{"formula": "PdZn3", "sg": "Pm-3m", "xc": "DFT-r2SCAN", "volume of the unit cell [Å³]": 55.48, "number of atoms in the cell": 4}
{"formula": "C2SF6", "sg": "P-1", "xc": "r2SCAN+rVV10", "volume of the conventional unit cell [Å³]": 234.0, "number of formula units Z": 2}
{"formula": "Al3VN4 (aluminum vanadium nitride)", "sg": "P6_3/mmc", "xc": "DFT-r2SCAN", "unit cell volume [Å³]": 132.2, "number of atoms in the cell": 16}
{"formula": "(SF3)(BF4)", "sg": "I23", "xc": "r2SCAN+rVV10", "volume of the conventional unit cell (72 atoms) [Å³]": 1792}
{"formula": "EuCo2GeSi", "sg": "I4mm", "xc": "DFT-r2SCAN", "unit cell volume (Z = 2) [Å³]": 158.6}
{"formula": "RbTaF6 (rubidium tantalum fluoride)", "sg": "Fm-3m", "xc": "DFT-PBEsol", "unit cell volume (32 atoms) [Å³]": 827.2}
{"formula": "MgGeAs2", "sg": "I-42d", "xc": "DFT (LDA)", "unit cell volume [Å³]": 383.8, "number of formula units Z": 4, "volume per atom [Å³]": 23.99}
{"formula": "Sm2Co15Ga2 intermetallic", "sg": "R-3m", "xc": "DFT-r2SCAN", "unit cell volume (hexagonal axes) [Å³]": 743.9, "number of atoms in the cell": 57, "volume per atom [Å³]": 13.05}
{"formula": "1T-SnSe2", "xc": "r2SCAN+rVV10", "unit-cell volume [Å³]": 78.99, "number of formula units Z": 1}
{"formula": "TiSi2C3", "sg": "P3m1", "xc": "DFT-PBEsol", "volume of the unit cell [Å³]": 133.8, "number of atoms in the cell": 12}
{"formula": "PtCdSi", "sg": "F-43m", "xc": "DFT-r2SCAN", "unit-cell volume [Å³]": 225.0, "number of formula units Z": 4}
{"formula": "Ti3V2Ge3 (titanium vanadium germanide)", "sg": "P6_3/mcm", "xc": "DFT-PBE", "cell volume V (Z = 2) [Å³]": 244.0}
{"formula": "Ni2SiO5", "sg": "P-1", "xc": "r2SCAN+U", "cell volume V (16 atoms) [Å³]": 165.9, "volume per atom [Å³]": 10.37}
{"formula": "CaAg2Se2 (calcium silver selenide)", "sg": "P-3m1", "xc": "DFT (LDA)", "volume of the unit cell [Å³]": 106.9, "number of formula units Z": 1}
{"formula": "K4Ni7Si2 (potassium nickel silicide)", "sg": "R-3m", "xc": "DFT-PBE", "unit-cell volume (hexagonal axes, Z = 3) [Å³]": 740.2, "volume per atom [Å³]": 18.98}
{"formula": "Al7NP6", "sg": "I-4m2", "xc": "DFT (LDA)", "unit cell volume (28 atoms) [Å³]": 509.5, "volume per atom [Å³]": 18.20}